{"formula": "CI4", "sg": "C2/c", "xc": "PET-OMat-S+D3(BJ) (machine-learned potential)", "cell volume V (Z = 4) [Å³]": 733.3}
{"formula": "ZrS3", "sg": "P21/m", "xc": "r2SCAN+rVV10", "volume of the conventional unit cell [Å³]": 167.4, "number of atoms in the cell": 8}
{"formula": "Cs2RbWO3F3", "sg": "R3", "xc": "PET-OMat-S (machine-learned potential)", "remark": "doubtful: the cells may differ in a second way, such as a distortion that only some of them made, so their differences needn't come from the stated change", "cell volume (hexagonal axes, 30 atoms) [Å³]": 638.8, "volume per atom [Å³]": 21.29}
{"formula": "triclinic C₁₂H₉Cl₃INO", "sg": "P1̄, no. 2", "xc": "r2SCAN+rVV10", "cell volume (Z = 2) [Å³]": 697.1}
{"formula": "monoclinic In₂Ga₂STe₃", "sg": "Pm, no. 6", "xc": "rVV10", "conventional cell volume [Å³]": 256.1, "number of atoms in the cell": 8}
{"formula": "orthorhombic Ba₂SnO₄", "sg": "Ama2, no. 40", "xc": "rigid-ion Morse (force field)", "remark": "doubtful: it relaxed to a cell whose proportions differ from the given one's by over 8%", "volume of the conventional unit cell (Z = 4) [Å³]": 547.9}
{"formula": "Hf3TiIn", "sg": "Imm2", "xc": "MACE-MPA-0 (machine-learned potential)", "unit cell volume (10 atoms) [Å³]": 212.4}
{"formula": "cubic Fe₅O₈", "sg": "F4̄3m, no. 216", "xc": "r2SCAN+U", "conventional cell volume [Å³]": 587.1, "number of atoms in the cell": 52}
{"formula": "cubic Fe₃N₄", "sg": "Fd3̄m, no. 227", "xc": "DFT-PBEsol", "cell volume [Å³]": 482.1, "number of atoms in the cell": 56}
{"formula": "KPt4P", "sg": "P-1", "xc": "DFT (r2SCAN)", "cell volume V (Z = 2) [Å³]": 307.6, "volume per atom [Å³]": 25.63}
{"formula": "monoclinic Pb₃Sn₂HgS₆", "sg": "C2/m, no. 12", "xc": "hybrid DFT (HSE06)", "unit cell volume (24 atoms) [Å³]": 613.0}
{"formula": "hexagonal NbSeTe", "sg": "P6₃mc, no. 186", "xc": "rev-vdW-DF2", "volume of the conventional unit cell (Z = 2) [Å³]": 147.1, "volume per atom [Å³]": 24.52}
{"formula": "monoclinic Mn₃FeAs₄", "sg": "Pm, no. 6", "xc": "DFT-PBE", "volume of the unit cell [Å³]": 112.4, "number of formula units Z": 1}
{"formula": "Sn2GeGa5", "sg": "P3m1", "xc": "PET-MAD-S 1.6 (machine-learned potential)", "volume of the unit cell [Å³]": 191.2, "number of formula units Z": 1}
{"formula": "hexagonal K₃Ba₃SbP₂", "sg": "P6̄2m, no. 189", "xc": "r2SCAN+rVV10", "cell volume (Z = 1) [Å³]": 313.9}
{"formula": "cubic InGa₃N₄", "sg": "Pm3̄m, no. 221", "xc": "DFT-PBE", "cell volume [Å³]": 85.98, "number of formula units Z": 1}
{"formula": "CdO", "sg": "Fm-3m", "xc": "DFT (LDA)", "cell volume [Å³]": 98.97, "number of formula units Z": 4}
{"formula": "ZnSe", "xc": "rSCAN", "volume of the conventional unit cell (Z = 4) [Å³]": 181.8}
{"formula": "orthorhombic Mg₃Zr", "sg": "Cmmm, no. 65", "xc": "DFT-PBEsol", "unit cell volume (Z = 2) [Å³]": 174.8, "volume per atom [Å³]": 21.85}
{"formula": "monoclinic HfGeSi₄N₈", "sg": "Pm, no. 6", "xc": "DFT (LDA)", "unit-cell volume (14 atoms) [Å³]": 161.6}
{"formula": "tetragonal Y₅Ni₂Sn", "sg": "I4/mcm, no. 140", "xc": "DFT (r2SCAN)", "cell volume V (32 atoms) [Å³]": 788.8}
{"formula": "CaLa2O4", "sg": "I-42d", "xc": "DFT (r2SCAN)", "volume of the unit cell (Z = 4) [Å³]": 413.6, "volume per atom [Å³]": 14.77}
{"formula": "Cs4BiB3N6", "sg": "Im-3m", "xc": "DFT (r2SCAN)", "cell volume V (Z = 2) [Å³]": 562.0}
{"formula": "trigonal Ge₂Bi₂S₅", "sg": "P3̄m1, no. 164", "xc": "r2SCAN+rVV10", "volume of the unit cell [Å³]": 208.8, "number of formula units Z": 1}
{"formula": "trigonal K₄Au(N₃)₂Cl", "sg": "P3̄m1, no. 164", "xc": "r2SCAN+rVV10", "volume of the conventional unit cell [Å³]": 290.8, "number of atoms in the cell": 12}
{"formula": "Ca5Bi3Br", "sg": "P63/mcm", "xc": "DFT (r2SCAN)", "unit cell volume (Z = 2) [Å³]": 545.4}
{"formula": "cubic RbLi₂Sb", "sg": "Fm3̄m, no. 225", "xc": "SCAN", "unit cell volume (16 atoms) [Å³]": 405.6}
{"formula": "orthorhombic YGe", "sg": "Pnma, no. 62", "xc": "DFT-PBEsol", "unit cell volume (8 atoms) [Å³]": 176.0}
{"formula": "Rb2CaMgAs2", "sg": "P-4m2", "xc": "DFT-PBEsol", "unit cell volume [Å³]": 185.0, "number of atoms in the cell": 6, "volume per atom [Å³]": 30.84}
{"formula": "cubic Si₄Ge₃C", "sg": "P4̄3m, no. 215", "xc": "PET-OMAD-S (machine-learned potential)", "unit-cell volume [Å³]": 143.2, "number of atoms in the cell": 8, "volume per atom [Å³]": 17.91}
{"formula": "layered perovskite La₂Ti₂O₇", "sg": "P2₁, no. 4", "xc": "DFT-PBEsol", "unit cell volume [Å³]": 549.2, "number of atoms in the cell": 44, "volume per atom [Å³]": 12.48}
{"formula": "tetragonal Ba₂SrCaTi₄O₁₂", "sg": "I4/mmm, no. 139", "xc": "DFT (r2SCAN)", "conventional cell volume (40 atoms) [Å³]": 488.3}